{"formula": "monoclinic MgMn2P2O8", "sg": "C2", "xc": "r2SCAN+U", "effective density of valence states at 300 K [per cm³]": 1.4e+20, "distance to the next valence band of its spin [eV]": 1.20, "distance to the valence top of the other spin [eV]": 0.61}
{"formula": "rhombohedral CmAt2", "sg": "R3m", "xc": "r2SCAN+rVV10", "effective density of valence states at 300 K [per cm³]": 8.1e+18, "distance to the next valence band of its spin [eV]": 2.19, "distance to the valence top of the other spin [eV]": 2.50}
{"formula": "triclinic TiLi2NaCl6", "sg": "P1", "xc": "r2SCAN+U", "effective density of valence states at 300 K [per cm³]": 2.5e+20, "distance to the next valence band of its spin [eV]": 1.62, "distance to the valence top of the other spin [eV]": 1.71}
{"formula": "SnTa3(PO4)6", "sg": "R3", "xc": "r2SCAN", "effective density of valence states at 300 K [per cm³]": 5.9e+20}
{"formula": "monoclinic Cr3RbO5", "sg": "C2/m", "xc": "r2SCAN+U", "effective density of valence states at 300 K [per cm³]": 1.8e+20, "distance to the next valence band of its spin [eV]": 0.01, "distance to the valence top of the other spin [eV]": 0.05}
{"formula": "Na2LiCrCl6", "sg": "R3", "xc": "r2SCAN+U", "effective density of valence states at 300 K [per cm³]": 4.7e+20, "distance to the next valence band of its spin [eV]": 0.01, "distance to the valence top of the other spin [eV]": 0.23}
{"formula": "monoclinic RhNa3F7", "sg": "Cm", "xc": "r2SCAN", "effective density of valence states at 300 K [per cm³]": 6.2e+20, "distance to the next valence band of its spin [eV]": 0.03, "distance to the valence top of the other spin [eV]": 0.24}
{"formula": "Zn3Ni2Mn4O12", "sg": "C2/c", "xc": "r2SCAN+U", "effective density of valence states at 300 K [per cm³]": 2.9e+20, "distance to the next valence band of its spin [eV]": 0.00, "distance to the valence top of the other spin [eV]": 0.67}
{"formula": "monoclinic CoHoB5O10", "sg": "P21/c", "xc": "r2SCAN+U", "effective density of valence states at 300 K [per cm³]": 1.8e+21, "distance to the next valence band of its spin [eV]": 0.00, "distance to the valence top of the other spin [eV]": 0.09}
{"formula": "AgMn6(P3O10)(P2O7)2", "sg": "P21/m", "xc": "r2SCAN+U", "effective density of valence states at 300 K [per cm³]": 5.6e+19, "distance to the next valence band of its spin [eV]": 0.11, "distance to the valence top of the other spin [eV]": 0.14}
{"formula": "Ca2VO4", "sg": "Pbam", "xc": "r2SCAN+U", "effective density of valence states at 300 K [per cm³]": 4.6e+20, "distance to the next valence band of its spin [eV]": 0.00, "distance to the valence top of the other spin [eV]": 1.15}
{"formula": "triclinic KO8", "sg": "P1", "xc": "r2SCAN", "effective density of valence states at 300 K [per cm³]": 7.4e+20, "distance to the next valence band of its spin [eV]": 2.59, "distance to the valence top of the other spin [eV]": 1.10}
{"formula": "triclinic GaMnBi2O6", "sg": "P1", "xc": "r2SCAN+U", "effective density of valence states at 300 K [per cm³]": 3.8e+19, "distance to the next valence band of its spin [eV]": 0.84, "distance to the valence top of the other spin [eV]": 0.78}
{"formula": "rhombohedral Np3LaRb4S8", "sg": "R-3m", "xc": "r2SCAN+rVV10", "effective density of valence states at 300 K [per cm³]": 7.8e+19, "distance to the next valence band of its spin [eV]": 0.00, "distance to the valence top of the other spin [eV]": 2.15}